Within r²SCAN, AlAg$_{11}$Ca (No. 12) is found to have a hull distance of 15 meV per atom, a cohesive energy (E$_{coh}$) of 2.95 eV atom⁻¹, a N(E$_F$) of 0.29 per eV per atom, a band value of the electronic specific heat coefficient of 9.0 mJ/(mol K²) and a density of 8.58 g/cm3.

Mn$_2$CeB$_6$ (No. 71) was studied in r²SCAN, where its hull distance equals 0.0 meV per atom, its cohesive energy (E$_{coh}$) equals 5.88 eV atom⁻¹, its N(E$_F$) equals 0.35 per eV per atom, its band value of the electronic specific heat coefficient equals 7.38 mJ/(mol K²) and its density equals 6.29 g/cm3.

Within r²SCAN, Ti$_2$Y (No. 63) is found to have a hull distance of 144 meV per atom, a cohesive energy (E$_{coh}$) of 4.35 eV atom⁻¹, a N(E$_F$) of 0.74 per eV per atom, a band value of the electronic specific heat coefficient of 5.22 mJ/(mol K²) and a density of 4.53 g/cm3.

PtRh$_4$Ni$_4$ (No. 139) was studied in r²SCAN, where its hull distance equals 37 meV per atom, its cohesive energy (E$_{coh}$) equals 5.12 eV atom⁻¹, its N(E$_F$) equals 0.79 per eV per atom, its band value of the electronic specific heat coefficient equals 16.83 mJ/(mol K²), its density equals 12.13 g/cm3 and its formation energy E$_f$ calculated with spin–orbit coupling (SOC) equals -0.003 eV atom⁻¹.

Within r²SCAN, Pa$_2$MnSeS$_4$ (No. 12) is found to have a hull distance of 37 meV per atom, a cohesive energy (E$_{coh}$) of 5.44 eV atom⁻¹, a N(E$_F$) of 0.09 per eV per atom, a band value of the electronic specific heat coefficient of 1.76 mJ/(mol K²), a density of 7.11 g/cm3 and a formation energy E$_f$ calculated with spin–orbit coupling (SOC) of -1.654 eV atom⁻¹.

CaSn4 (Cmcm) was studied in r²SCAN, where its hull distance equals 78 meV per atom, its cohesive energy (E$_{coh}$) equals 3.28 eV atom⁻¹, its N(E$_F$) equals 0.48 per eV per atom, its band value of the electronic specific heat coefficient equals 5.65 mJ/(mol K²), its density equals 6.22 g/cm3 and its formation energy E$_f$ calculated with spin–orbit coupling (SOC) equals -0.250 eV atom⁻¹.

Al$_4$ZnPd (No. 141) was studied in r²SCAN, where its hull distance equals 0.0 meV per atom, its cohesive energy (E$_{coh}$) equals 3.67 eV atom⁻¹, its N(E$_F$) equals 0.29 per eV per atom, its band value of the electronic specific heat coefficient equals 4.20 mJ/(mol K²) and its density equals 4.52 g/cm3.

Within r²SCAN, Ni$_{12}$FeHf$_3$ (No. 123) is found to have a hull distance of 36 meV per atom, a cohesive energy (E$_{coh}$) of 5.35 eV atom⁻¹, a N(E$_F$) of 0.25 per eV per atom, a band value of the electronic specific heat coefficient of 9.4 mJ/(mol K²), a density of 11.05 g/cm3 and a formation energy E$_f$ calculated with spin–orbit coupling (SOC) of -0.377 eV atom⁻¹.

Within r²SCAN, Zn$_5$PdSc$_6$ (No. 65) is found to have a hull distance of 0.0 meV per atom, a cohesive energy (E$_{coh}$) of 3.46 eV atom⁻¹, a N(E$_F$) of 0.67 per eV per atom, a band value of the electronic specific heat coefficient of 19.1 mJ/(mol K²) and a density of 5.30 g/cm3.

Within r²SCAN, AlRhZr (No. 189) is found to have a hull distance of 0.0 meV per atom, a cohesive energy (E$_{coh}$) of 5.83 eV atom⁻¹, a N(E$_F$) of 0.56 per eV per atom, a band value of the electronic specific heat coefficient of 3.93 mJ/(mol K²) and a density of 7.14 g/cm3.

Within r²SCAN, PuNp$_4$S$_5$ (No. 87) is found to have a hull distance of 1 meV per atom, a cohesive energy (E$_{coh}$) of 5.63 eV atom⁻¹, a N(E$_F$) of 0.70 per eV per atom, a band value of the electronic specific heat coefficient of 16.6 mJ/(mol K²), a density of 9.95 g/cm3 and a formation energy E$_f$ calculated with spin–orbit coupling (SOC) of -2.007 eV atom⁻¹.

Within r²SCAN, W$_2$Nb$_5$Ta$_4$ (No. 2) is found to have a hull distance of 26 meV per atom, a cohesive energy (E$_{coh}$) of 7.28 eV atom⁻¹, a N(E$_F$) of 1.09 per eV per atom, a band value of the electronic specific heat coefficient of 28.4 mJ/(mol K²), a density of 13.38 g/cm3 and a formation energy E$_f$ calculated with spin–orbit coupling (SOC) of -0.015 eV atom⁻¹.

Zr$_3$PSe$_3$ (No. 11) was studied in r²SCAN, where its hull distance equals 37 meV per atom, its cohesive energy (E$_{coh}$) equals 5.60 eV atom⁻¹, its N(E$_F$) equals 0.36 per eV per atom, its band value of the electronic specific heat coefficient equals 5.95 mJ/(mol K²) and its density equals 5.76 g/cm3.

Ba6Cu2Zn (Immm) was studied in r²SCAN, where its hull distance equals 63 meV per atom, its cohesive energy (E$_{coh}$) equals 2.39 eV atom⁻¹, its N(E$_F$) equals 0.63 per eV per atom, its band value of the electronic specific heat coefficient equals 13.32 mJ/(mol K²) and its density equals 4.54 g/cm3.

Pb$_2$P$_3$O$_{10}$ (No. 8) was studied in r²SCAN, where its hull distance equals 64 meV per atom, its cohesive energy (E$_{coh}$) equals 4.98 eV atom⁻¹, its N(E$_F$) equals 0.32 per eV per atom, its band value of the electronic specific heat coefficient equals 11.4 mJ/(mol K²), its density equals 5.55 g/cm3 and its formation energy E$_f$ calculated with spin–orbit coupling (SOC) equals -1.987 eV atom⁻¹.

Within r²SCAN, Ti4NbAl3 (P4/mmm) is found to have a hull distance of 25 meV per atom, a cohesive energy (E$_{coh}$) of 4.85 eV atom⁻¹, a N(E$_F$) of 0.45 per eV per atom, a band value of the electronic specific heat coefficient of 8.56 mJ/(mol K²) and a density of 4.63 g/cm3.